Calculations on trigonal Ni3Si3Ti2Zr (P3m1) (-1.5% (0001) biaxial strain) with DFT (r2SCAN) yield a lowest optical phonon frequency at Γ (imaginary shown as negative) of 126.1 cm^-1.
With DFT (r2SCAN), we obtain for tetragonal As3Ca2Pd2Pt2 (I-4m2) a shear modulus of elasticity of 30.8 GPa, an E of 84.4 GPa, a Poisson's ratio of 0.37, a volumetric mass density of 8.50 g/cm^3, a K of 108 GPa and a universal elastic anisotropy (AU) of 0.17.
Calculations on Ce3MgAlS7 (P63) (at 600 K) with DFT (r2SCAN) yield a median mean free path of heat-carrying phonons of 20 nm, a median group velocity of heat-carrying phonons of 2.4 km s⁻¹ and a median τ of heat-carrying phonons of 6.6 ps.
With DFT (r2SCAN), we obtain for hexagonal Ca2Ga3Pd (P63/mmc) a calculated energy band gap of 0.00 eV.
Calculations on orthorhombic CuNiZr4 (Cmmm) with DFT (r2SCAN) yield a closest Zr–Cu contact distance of 2.82 Å and a closest Zr–Ni contact distance of 2.82 Å.
With evGW0@r2SCAN, we obtain for CdInPSe (R3m) (on the lattice of CdInPS) a calculated smallest valence-to-conduction band gap at the same k-point of 1.607 eV.
With DFT (r2SCAN), we obtain for K5PaF9 (Cmc21) an E above hull of 0.0 meV atom⁻¹, an energy of cohesion of 4.65 eV atom⁻¹, a volumetric mass density of 3.80 g/cm^3 and a formation energy per atom including spin-orbit coupling of -3.413 eV atom⁻¹.
Calculations on K3DyHo2O6 (C2/m) with hybrid DFT (HSE06) (remark: 4f levels left out) yield a calculated energy band gap of 5.57 eV.
With DFT (r2SCAN), we obtain for a (100) slab of C15 Cr2Hf (outermost layer 2 Cr, subsurface Hf and, on the other side, outermost layer Hf, subsurface 2 Cr) an average surface energy of 2.37 J m⁻² and a half the trace of the mean surface stress tensor (tensile positive) of -0.4 N/m.
Calculations on cubic In12NiSc4 (Im-3m) with DFT (r2SCAN) yield a cell volume per atom of 22.1 Å³/atom.
With DFT (r2SCAN), we obtain for AlB2-type B2Hf (P6/mmm) a D(EF) of 0.088 per eV per atom.
With DFT (r2SCAN), we obtain for tetragonal Cu4YZn8 (I4/mmm) a Vzz at the Y nucleus of 4.12 ×10²¹ V/m², an EFG asymmetry parameter η at the Y site of 0.00, a Vzz at the Cu nucleus of -1.80 ×10²¹ V/m², an EFG asymmetry parameter η at the Cu site of 0.87, an absolute value of the nuclear quadrupole coupling constant of copper of 9.56 MHz and a highest nuclear quadrupole resonance frequency of copper of 5.35 MHz.
With r2SCAN+D3(BJ), we obtain for cubic CdF6He2Ti (Fm-3m) (remark: doubtful) an orientationally averaged effective hole mass (harmonic average) of 1.068 m₀.
Calculations on tetragonal MgTaZn2 (P4/mmm) with DFT (r2SCAN) (remark: metallic, and in good metals electrons carry most of the heat) yield a bulk-to-shear modulus ratio of 1.65, a longitudinal wave speed cL of 4.63 km s⁻¹, a transverse wave speed cT of 2.68 km s⁻¹, an average sound velocity of 2.97 km s⁻¹, a Debye temperature TD of 351 K and a minimal lattice thermal conductivity (k_min) of 0.87 W/(m·K).
With r2SCAN+rVV10, we obtain for monoclinic AgNa3Se6U2 (C2/m) a net magnetization of 0.33 μ_B/atom.
With DFT (r2SCAN), we obtain for orthorhombic Ga2HfSc (Amm2) an elastic stiffness C44 of 59.1 GPa, an elastic stiffness C55 of 51.9 GPa and an elastic stiffness C66 of 119 GPa.
Calculations on tetragonal Ge2LaNiSi (I4mm) with DFT (r2SCAN) yield a cell volume per atom of 18.1 Å³/atom.
Calculations on orthorhombic YZn4 (Cmcm) with DFT (r2SCAN) yield a 400–700 nm absorption cross section per volume of a sphere in water in the small-particle limit of 22 μm²/μm³ and a 700–1350 nm absorption cross section per volume of a sphere in water in the small-particle limit of 3.6 μm²/μm³.
Calculations on Ca4Sc2Ga4O13 (I-42m) with SevenNet-l3i5 (machine-learned potential) yield a bulk modulus B0 of 77 GPa.
Calculations on Zr(0001) on NaF(001) (rock salt structure) with r2SCAN+rVV10 yield a vertical distance across the interface of 2.49 Å.
With DFT-PBEsol, we obtain for the (001) surface of LiNiMo2N4 (Pbcm) an E_surf of 2.01 J m⁻².
With DFT (r2SCAN), we obtain for monoclinic HKO7S2 (P21/c) an elastic stiffness C11 of 26.3 GPa, an elastic stiffness C12 of 9.6 GPa, an elastic stiffness C13 of 12.6 GPa, an elastic stiffness C22 of 28.7 GPa, an elastic stiffness C23 of 13.5 GPa and an elastic stiffness C33 of 26.5 GPa.
Calculations on monoclinic C10H20CuN2O6 (P21/c) with hybrid DFT (HSE06) yield a highest Cu on-site moment magnitude within atom-centered spheres of 0.74 Bohr magnetons.
With DFT-PBEsol, we obtain for TiNbGaAl (Pmmm) an electronic density of states near the Fermi level (within about 0.2 eV) of 0.556 states/eV per atom and an avg. Fermi velocity vF of 4.822 10⁵ m/s.
With EAM (force field), we obtain for Pd4Cu5 (Immm) (remark: without LO-TO splitting) a highest-frequency Γ mode without LO–TO splitting of 220 cm^-1.
Calculations on a (11-21) slab of hexagonal Au5Rb (P6/mmm) (outermost layer Au, subsurface RbAu4) with DFT (r2SCAN) yield an electron work function of 3.95 eV.
Calculations on a titanium-on-silicon substitution (Ti(Si)) in alpha-N4Si3 (direct coordinates 0.08 0.51 0, Wyckoff symbol 6c) with r2SCAN with HSE06 band edges yield an unpaired electron number in the q = 0 state of 0.00, an unpaired electron number in the q = -1 state of 1 and an unpaired electron number in the q = -2 state of 2.
Calculations on pyrite-type O2Rh with hybrid DFT (HSE06) yield a calculated band gap in one spin channel of 2.30 eV.
With DFT (r2SCAN), we obtain for hexagonal AsGa2Te (P63/mmc) a heat of formation of -0.13 eV atom⁻¹.
With DFT (r2SCAN), we obtain for tetragonal Cu3Hf2Pd (P4mm) an unscreened free-electron (Drude) plasma energy of 3.42 eV, a minimum unscreened plasma energy over polarizations of 2.00 eV, a lowest-energy plasmon of 11.86 eV, a solar absorptivity of the opaque material of 51 %, a fraction of daylight transmitted by a 10-nm-thick film of 23 % and a width of the photon-energy range with hyperbolic dispersion of 0.00 eV.
With r2SCAN+rVV10, we obtain for orthorhombic Ca2Sb2Zn (Cmc21) a closest Zn–Sb contact distance of 2.70 Å and a closest Ca–Sb contact distance of 3.10 Å.
With DFT (r2SCAN), we obtain for ScZnIn (Imm2) an average net Bader charge per Sc atom of 1.43 e, an average net Bader charge per Zn atom of -0.58 e and an average net Bader charge per In atom of -0.85 e.